Sc8CAs3S3 (space group R-3m, rhombohedral) was studied in r²SCAN, where its mean Bader atomic volume of scandium equals 12.4 Å3, its mean Bader atomic volume of carbon equals 19.2 Å3, its mean Bader atomic volume of arsenic equals 30.9 Å3 and its mean Bader atomic volume of sulfur equals 27.2 Å3.

BaSnF4 (space group P4/nmm) was studied in r2SCAN+rVV10, where its mean Bader atomic volume of barium equals 22.8 Å3, its mean Bader atomic volume of tin equals 22.6 Å3 and its mean Bader atomic volume of fluorine equals 13.8 Å3.

C20H36N2O4 (space group P-1, triclinic) was studied in r2SCAN+rVV10, where its mean Bader atomic volume of carbon equals 8.2 Å3, its mean Bader atomic volume of hydrogen equals 6.4 Å3, its mean Bader atomic volume of oxygen equals 17.6 Å3 and its mean Bader atomic volume of nitrogen equals 14.0 Å3.

TiTa4S8 (space group P63/mmc, hexagonal) was studied in r²SCAN, where its mean Bader atomic volume of titanium equals 9.8 Å3, its mean Bader atomic volume of tantalum equals 13.2 Å3 and its mean Bader atomic volume of sulfur equals 22.0 Å3.

Within r²SCAN, Zr5CuSb3 (space group P63/mcm) is found to have a mean Bader atomic volume of zirconium of 16.2 Å3, a mean Bader atomic volume of copper of 18.4 Å3 and a mean Bader atomic volume of antimony of 29.2 Å3.

Zn3AsBr3 (space group Pm, monoclinic) was studied in r2SCAN+rVV10, where its mean Bader atomic volume of zinc equals 15.5 Å3, its mean Bader atomic volume of arsenic equals 30.0 Å3 and its mean Bader atomic volume of bromine equals 36.6 Å3.

Within r2SCAN+rVV10, Ca3Y4Te8 (space group C2/m, monoclinic) is found to have a mean Bader atomic volume of calcium of 14.2 Å3, a mean Bader atomic volume of yttrium of 17.0 Å3 and a mean Bader atomic volume of tellurium of 45.5 Å3.

Within r²SCAN, Mg2CoGa8 (space group P4/mmm) is found to have a mean Bader atomic volume of magnesium of 6.0 Å3, a mean Bader atomic volume of cobalt of 13.9 Å3 and a mean Bader atomic volume of gallium of 19.6 Å3.

SmRu3B2 (space group P6/mmm, hexagonal) was studied in r²SCAN, where its mean Bader atomic volume of samarium equals 16.3 Å3, its mean Bader atomic volume of ruthenium equals 15.7 Å3 and its mean Bader atomic volume of boron equals 8.1 Å3.

Within r²SCAN, CoRh2Ir (space group Pmmm, orthorhombic) is found to have a mean Bader atomic volume of cobalt of 10.3 Å3, a mean Bader atomic volume of rhodium of 13.8 Å3 and a mean Bader atomic volume of iridium of 15.2 Å3.

Within r2SCAN+rVV10, rock-salt SnSb is found to have a mean Bader atomic volume of tin of 25.5 Å3 and a mean Bader atomic volume of antimony of 31.4 Å3.

C20H14Te2 (space group C2/c, monoclinic) was studied in r2SCAN+rVV10, where its mean Bader atomic volume of carbon equals 11.1 Å3, its mean Bader atomic volume of hydrogen equals 6.7 Å3 and its mean Bader atomic volume of tellurium equals 38.5 Å3.

Within r²SCAN, HfNbCN (space group R3m, rhombohedral) is found to have a mean Bader atomic volume of hafnium of 10.7 Å3, a mean Bader atomic volume of niobium of 11.3 Å3, a mean Bader atomic volume of carbon of 12.2 Å3 and a mean Bader atomic volume of nitrogen of 11.8 Å3.

Within r²SCAN, Pt3Ga2 (space group P63/mmc, hexagonal) is found to have a mean Bader atomic volume of platinum of 19.1 Å3 and a mean Bader atomic volume of gallium of 13.2 Å3.

YCrIn5 (space group P4/mmm) was studied in r²SCAN, where its mean Bader atomic volume of yttrium equals 17.2 Å3, its mean Bader atomic volume of chromium equals 15.3 Å3 and its mean Bader atomic volume of indium equals 27.0 Å3.

HfRh5In4 (space group P4/mmm, tetragonal) was studied in r²SCAN, where its mean Bader atomic volume of hafnium equals 12.4 Å3, its mean Bader atomic volume of rhodium equals 18.6 Å3 and its mean Bader atomic volume of indium equals 15.3 Å3.